First-principles data

Cu6TaNbSe8 [F-43m], W on Ta's site | r2SCAN with HSE06 band edges (remark: further charges may be stable) | number of unpaired spins in charge state +1 0.00 | number of unpaired spins in charge state 0 1
Ag(100)/CrB(010) interface | r2SCAN+rVV10 | ideal work of separation 3.41 J/m2 | shortest interatomic distance across the interface 2.50 Å | contact potential difference V_CPD 0.0399 eV
α-MoSi2 [No. 139], dilute Se solute | r²SCAN (remark: it replaces Si) | solution enthalpy at the solid solubility limit 2.61 eV | solute-induced volume change 4.4 Å³ per solute atom
monoclinic Cu2CdPbSTe3 [No. 8] | r²SCAN | mean atomic volume 28.7 Å3/atom
tetragonal Ta2Co3Al3 [No. 99] | LDA | electronic DOS in a window of about ±0.2 eV centered on the Fermi energy 0.682 states/eV per atom
Mo2MnB2 [P4/mbm] | r2SCAN+DMFT at 600 K with a fixed double counting, paramagnetic | DMFT gap in the paramagnetic phase 0.0 eV | largest instantaneous local magnetic moment along one axis from DMFT 2.51 μ_B | maximum persistent local moment μ_loc (one Cartesian component, paramagnetic DMFT) 1.84 μ_B
Ba2CuSi2O7 [C2/c] | r2SCAN+U | average copper spin moment with its induced spin polarisation included 1 μ_B
monoclinic InTiSnCl6 [No. 5] | r2SCAN+U+rVV10 | effective mass of electrons 8.60 m_e
Li6NIBr2 [C2/m] | r²SCAN | n(N 2p) per atom summed over filled states 5.1 | occupied N 2p band center relative to the valence band maximum -0.20 eV | n(I 5p) per atom summed over filled states 5.6 | occupied I 5p band center relative to the valence band maximum -2.54 eV | n(Br 4p) per atom summed over filled states 5.7 | occupied Br 4p band center relative to the valence band maximum -3.51 eV
Na5SrNbP4 [Cc] | r²SCAN | mean atomic volume 25.0 Å3/atom
Pd3B [P6322], (10-10) surface, ending in 2 Pd over Pd2B | r²SCAN | work function Φ 4.55 eV
trigonal Cs3NaW2O8 [No. 164] | r²SCAN | mean atomic volume 20.7 Å3/atom
trigonal SrAg2Se2 [No. 164], electrons | HSE06 with spin–orbit coupling | (S²σ/τ)_max at T = 300 K 1.5 ×10¹⁰ W/(m K² s) | (S²σ/τ)_max at T = 600 K 4.2 ×10¹⁰ W/(m K² s) | (S²σ/τ)_max at T = 900 K 7.5 ×10¹⁰ W/(m K² s)
MgZnSe2 [P-4m2], Se on Zn's site | r2SCAN+rVV10 with HSE06 band edges | emission bandwidth at 300 K for hole capture by a center of charge -1 0.60 eV
Au7Zn [Fm-3m] | r²SCAN | n(Au 5d) per atom summed over filled states 9.8 | occupied Au 5d band center relative to the Fermi level -4.51 eV | n(Zn 3d) per atom summed over filled states 10 | occupied Zn 3d band center relative to the Fermi level -7.73 eV
MnTiO3 [C2/m] | r2SCAN+U | T_N 12 K | mean-field critical temperature 35 K | paramagnetic Curie temperature θ_p -39 K; vs experiment: MnTiO3 (I, R-3): Curie-Weiss temperature -219 K (magnetic susceptibility); MnTiO3 (ilmenite, R-3): Néel temperature 63.5 K (resonance and specific heat)
Pt5InP [P4/mmm] | r2SCAN+rVV10 | magnetic moment 0.00 μB per atom
melt-quenched amorphous aluminum silicon oxynitride (Al0.5Si0.5O0.751N0.666) | r²SCAN (remark: a learned potential made the glass) | low-frequency dielectric constant 8.507
tetragonal perovskite SrHfO3, point defect F_O, 8h position, fractional coordinates 0.2, 0.7, 0 | HSE (remark: The perfect crystal gains by a distortion that a defect or a carrier set off in another calculation, so it is probably unstable at 0 K, and these numbers are for the undistorted form) | E(+/0) - E_VBM 5.72 eV | E_CBM - E(+/0) 0.00 eV
hexagonal AgAlB4 [No. 191] | GGA-PBEsol | electronic DOS in a window of about ±0.2 eV centered on the Fermi energy 0.144 states/eV per atom
tetragonal TaRhNiLi [No. 119] | r²SCAN | lowest q = 0 optical phonon frequency ν_opt (minus sign if imaginary) 167.8 cm⁻¹
monoclinic Re2OF8 [No. 12] | HSE | calculated energy band gap 1.02 eV
Na2Be2F7 [C2/m] | r2SCAN shifted to the HSE06 gap | refractive index along the b axis at 589 nm 1.30 | n (λ = 589 nm, E at 41° to c) 1.33 | refractive index at 589 nm in a direction 32° from the a axis 1.63
monoclinic Pb5SSe3Te [No. 8] | r²SCAN (remark: doubtful: the cells may differ in a second way, such as a distortion that only some of them made, so their differences needn't come from the stated change) | calculated maximum gap around the Fermi energy 0.824 eV | calculated E_LUMO − E_HOMO 0.824 eV
tetragonal Sc2ZrRu2CuAg(001) surface [No. 107], slab: large | BEEF-vdW, on RPBE's structures | BEEF-vdW hydrogen adsorption energy E_ads -0.45 eV | E_ads of CO (BEEF-vdW) -2.68 eV | BEEF-vdW adsorption energy difference E_ads(H) − E_ads(CO) 2.23 eV
triclinic RbHg2InI4 [No. 1] | r2SCAN+rVV10 | E_hull 95 meV/atom | cohesive energy of the solid 2.02 eV per atom | density ρ 5.50 g/cm3 | formation enthalpy with spin-orbit coupling -0.640 eV per atom
antiperovskite Na3OCl, point defect Ce_Na | HSE (remark: further charges may be stable) | E(3+/2+) - E_VBM 0.58 eV | E_CBM - E(3+/2+) 3.00 eV | E(2+/+) - E_VBM 3.51 eV | E_CBM - E(2+/+) 0.07 eV
trigonal FrNaPbF6 [No. 149] | r²SCAN | m_e* in the ab plane 1.2 m_e | m_e*[001] 1.3 m_e
tetragonal WO3 [No. 109] | r2SCAN+U (remark: without LO-TO splitting) | ω_max(Γ) 1004 cm⁻¹
orthorhombic Rb2NaInBi2 [No. 72] | r2SCAN+rVV10 | principal component of the electric field gradient at the bismuth site -53.7 ×10²¹ V/m² | quadrupole asymmetry parameter for bismuth 0.07 | magnitude of e²qQ/h at the Bi site 548 MHz | highest Bi NQR frequency 91.3 MHz
Na6O(SO4)2 [Fm-3m] | r²SCAN | Na-projected ⟨ω_ph⟩ 197 cm⁻¹ | S-projected ⟨ω_ph⟩ 682 cm⁻¹ | O-projected ⟨ω_ph⟩ 481 cm⁻¹
tetragonal Sr3Ga2O6 [No. 139] | r²SCAN | a-axis length 3.851 Å | lattice parameter c 20.17 Å | density ρ 5.533 g/cm3 | average nearest-neighbor distance 2.074 Å